Simulation summary

europium(II) hydride (EuH₂) (#62) / DFT (PBEsol) / conventional cell volume (12 atoms) 148.5 Å³
Fe₂Mn (#164) / hybrid DFT (HSE06) (remark: doubtful) / conventional cell volume 41.39 Å³ / number of formula units Z 1
Ti₃IrPd₂Ge₂Si (#38) / DFT (r2SCAN) / conventional cell volume 272.6 Å³ / number of atoms in the cell 18 / volume per atom 15.15 Å³
Pd3CuH2 (Cmmm) / DFT (r2SCAN) / conventional cell volume 124.7 Å³ / number of atoms in the cell 12